Calculated properties

* La6Ni2Al (Immm): DFT (r2SCAN) unit cell volume (Z = 4) 1045 Å³
* rhombohedral Sc4In2AlN7 (R3m): DFT (r2SCAN) unit cell volume (hexagonal axes) 474.5 Å³, number of atoms in the cell 42